Computed values

formula	space group	system	method	remark	result	measured
HI3	P21/m, no. 11	-	MVS	doubtful	electron effective mass 0.84 electron masses	-
monoclinic As2Se3	-	-	r2SCAN meta-GGA	-	band edge's slope at 300 K (conduction edge at a fixed lattice) -0.48 meV/K; band edge's zero point shift (conduction edge at a fixed lattice) -63 meV; band edge's shift at 300 K (conduction edge at a fixed lattice) -166 meV	-
zirconium rhodium antimonide ZrRhSb	F-43m, no. 216	-	the RPA on a second structure type (on r2SCAN's orbitals)	-	relative energy of the ZrBeSi-type form by the RPA 295 meV per atom; absolute RPA energy difference from the ZrBeSi-type form 295 meV per atom	-
C7H12Cl3CuNO	P-1, no. 2	-	r2SCAN+rVV10	-	energy above hull 101 meV/atom; cohesive energy 4.29 eV/atom; density 1.82 g/cm³	-
intermetallic ScRhIrGa	F-43m, no. 216	-	r2SCAN meta-GGA	-	theoretical band gap 0.00 eV	-
lithium scandium sulfide LiScS2	P3m1, no. 156	-	MACE-MPA-0 (machine-learned potential)	-	volume 18.4 Å³ per atom	-
barium titanium oxide Ba3Ti2O7	Fmm2, no. 42	-1.5% uniaxial strain along [010]	r2SCAN meta-GGA	-	lowest optical phonon at the zone centre (negative if imaginary) 79.84 cm⁻¹; mean electronic relative permittivity 4.831; long-wavelength refractive index (mean over directions) 2.198	-
intermetallic Sr4Cu3Ag	Pmm2, no. 25	-	r2SCAN meta-GGA	-	colour CIELAB (L*) 83; colour CIELAB (a*) -2; colour CIELAB (b*) 11; colour CIELAB (C*) 11	-
CrPd12In3	P4/mmm	-	r2SCAN meta-GGA	-	electrons per atom (filled shells, In 5p) 1.9; band centre from the Fermi level (filled shells, In 5p) -3.66 eV	-
ordered inverse spinel Zn2TiO4	-	Zn-site Pr, site 4c at 0.25 0.25 0.62	HSE06 hybrid DFT	further charges may be stable; 4f levels left out	transition level above valence band (+1/0) 3.73 eV; transition level below conduction band (+1/0) 0.43 eV	-
palladium oxide PdO2	P-3m1, no. 164	-	r2SCAN+rVV10	-	energy above hull 32 meV/atom; cohesive energy 3.85 eV/atom; density 6.89 g/cm³	PdO2 (rutile, P42/mnm): density = 7.44 g/cm³ (powder, pycnometric)
Ca2Eu2As2O	I4/mmm, no. 139	1 + 1 superlattice	DFT (PBEsol)	-	magnetic moment 2.00 μB per atom	-